2H-WSe2 in P63/mmc, Ga on W's site / HSE06 (remark: further charges may be stable) / transition level above valence band (0/-1): 0.59 eV / transition level below conduction band (0/-1): 0.93 eV
Al2Br8Ti in Pnnm / r2SCAN+U+rVV10 / rms displacement at 298 K (Al, a): 0.127 Å / rms displacement at 298 K (Al, b): 0.149 Å / rms displacement at 298 K (Al, c): 0.174 Å / rms displacement at 298 K (Ti, a): 0.124 Å / rms displacement at 298 K (Ti, b): 0.145 Å / rms displacement at 298 K (Ti, c): 0.173 Å
AsMnNi14 in P4/mmm / r2SCAN / nearest neighbours (Ni–Ni): 2.46 Å / nearest neighbours (Mn–Ni): 2.49 Å / nearest neighbours (Ni–As): 2.49 Å
IrNi3Sc2Sn4 in P-4m2 / r2SCAN / electrons per atom (filled shells, Sn 5s): 1.4 / band centre from the Fermi level (filled shells, Sn 5s): -8.18 eV / electrons per atom (filled shells, Sn 5p): 3.0 / band centre from the Fermi level (filled shells, Sn 5p): -3.57 eV
O8Pb2TeU in P2_1/c / r2SCAN / electronic permittivity: 4.89 / ionic permittivity: 16.7 / refractive index: 2.21 / birefringence: 0.063 / reflectance below the gap: 0.142 / electronic polarisability: 24.2 Å³ per formula unit
a-InGeOx (In:Ge = 88:12) / r2SCAN (remark: a learned potential made the glass) / static dielectric constant: 14.428
LiCo2TeO6 in P1 / r2SCAN+U / electron mass (at 9° from c): 4.3 m_e / electron mass (at 23° from [110]): 5.1 m_e / electron mass (at 9° from [1−10]): 8.6 m_e
Ac2NaNbO6 in P2_1/c / r2SCAN / electrons per atom (filled shells, Ac 6d): 1.1 / band centre from the valence band top (filled shells, Ac 6d): -2.17 eV / electrons per atom (filled shells, Ac 5f): 0.4 / band centre from the valence band top (filled shells, Ac 5f): -1.56 eV / electrons per atom (filled shells, Nb 4d): 2.5 / band centre from the valence band top (filled shells, Nb 4d): -3.12 eV
β-lead(II) oxide in Pbcm, self-trapped electron / r2SCAN+rVV10 (remark: no self-trapped carrier was found) / trapping energy: 0.00 eV
(111) IrRh3 surface in Pm-3m, t_film = 4.4 Å / PET-MAD-S 1.6 (machine-learned potential) / surface energy: 2.5 J/m²
Mo3Se8Ta in P-6m2, -0.8% biaxial strain parallel to (0001) / r2SCAN+D3(BJ) / lattice constant a: 3.316 Å / lattice constant c: 25.98 Å / density: 7.388 g/cm³ / mean distance to the nearest neighbour: 2.537 Å / shortest distance from Ta to its first shell of neighbours: 2.563 Å / longest distance from Ta to its first shell of neighbours: 2.563 Å
HfNa3Se8Y3 in R-3m / r2SCAN+rVV10 / field gradient Vzz (Na): -0.141 ×10²¹ V/m² / field gradient's asymmetry (Na): 0.17 / quadrupole coupling size (Na): 0.355 MHz / highest NQR line (Na): 0.178 MHz / field gradient Vzz (Y): 1.43 ×10²¹ V/m² / field gradient's asymmetry (Y): 0.13
a-InSiOx (In:Si = 89:11) / r2SCAN (remark: a learned potential made the glass) / static dielectric constant: 14.919
Ga6Ge2Pd in P-62m / r2SCAN / colour CIELAB (L*): 90 / colour CIELAB (a*): 0.00 / colour CIELAB (b*): -1 / colour CIELAB (C*): 1
GeHf2S4Se2 in Cm / HSE06+D3(BJ) / volume: 22 Å³ per atom
C7H3CdNO4 in P2_1/c / r2SCAN with spin–orbit coupling / valence spin splitting: 0.00 meV / valence spin splitting coefficient α: 0.00 eV Å / conduction spin splitting: 0.00 meV / conduction spin splitting coefficient α: 0.00 eV Å
Ba2AgAu6Si in R-3m / r2SCAN / states at the Fermi level: 0.40 per eV per atom
PdNF in P-1 / r2SCAN+rVV10 / volume: 14 Å³ per atom
Ag2Cu3Pd4 in C2/m / r2SCAN / mean interband ε2 from 800 to 2500 nm: 28
(010) Ni4O5Zn surface in Immm, Ni4O5Zn-terminated, with Ni4O5Zn beneath / r2SCAN+U / outer atoms move out from slab middle (O): -0.01 Å / outer atoms move out from slab middle (Ni): -0.04 Å / outer atoms move out from slab middle (Zn): -0.02 Å
Mn2CrS6 in C2/m / r2SCAN+rVV10 / elastic constant (C11): 52.0 GPa / elastic constant (C12): 28.2 GPa / elastic constant (C13): 45.9 GPa / elastic constant (C22): 119 GPa / elastic constant (C23): 30.2 GPa / elastic constant (C33): 64.7 GPa
(VxNb1−x)2B3 (x = 0.75) in Cmcm, random alloy / r2SCAN / mixing energy: 34.8 meV/atom / interaction parameter: 0.465 eV per shared site / density: 5.90 g/cm³ / volume above Vegard's law: 0.9 %
CsF3Li2 in Immm / G0W0+BSE / binding energy of the lowest direct exciton: 1.929 eV / energy of the lowest bright exciton: 9.510 eV / refractive index at 589 nm with excitons: 1.534
Al4C2FeMn3Y2 in Fmmm / PET-OMat-S (machine-learned potential) / shear modulus (Hill average): 98.09 GPa / Young's modulus (Hill average): 238.2 GPa / highest zone-centre vibration of the computed cell: 642.8 cm⁻¹ / energy of mixing from YMn2Al2C and YFe2Al2C in the P4/mmm structure: 1.560 meV/atom / Poisson's ratio (Hill average): 0.214 / longitudinal speed of sound in a polycrystal: 7.202 km/s
AuIn8Y2 in P4/mmm, neutral interstitial C atom, 33-atom host supercell / r2SCAN / density of states within about 0.4 eV of the Fermi level: 0.383 states/eV per atom
Ag2ScF5 in Immm / PBEsol / static dielectric constant: 11
Ba3SnP3 in P21/c / r2SCAN+rVV10 / energy above hull: 0.0 meV/atom / cohesive energy: 4.09 eV/atom / density: 4.70 g/cm³ / formation energy with spin-orbit coupling: -1.116 eV/atom
Pd3FePt4 in P4/mmm / HSE06 / density of states within about 0.2 eV of the Fermi level: 0.637 states/eV per atom / spin polarisation near the Fermi level: 11.42 % / largest spin moment on one atom: 3.561 μB
a-In–Ge–Te (12 at.% In, 16 at.% Ge and 72 at.% Te) / r2SCAN+rVV10 (remark: a learned potential made the glass) / density: 5.577 g/cm³ / Young's modulus: 20.698 GPa / mean coordination: 2.847 / mean bond length: 2.780 Å / formation energy: -0.044 eV/atom
Ba3Zn2Ge4 in C2/m, (001) surface, 8.9 Å film / r2SCAN / surface energy: 0.7 J/m²
Br6CeKRb2 in P2_1/c / r2SCAN+U / theoretical band gap: 2.1 eV
yttrium oxytungstate in P2_12_12_1 / r2SCAN / strongest infrared line: 432 cm-1 / strongest infrared line's intensity: 1054 km/mol / total infrared intensity: 9973 km/mol / highest polar longitudinal frequency: 848 cm-1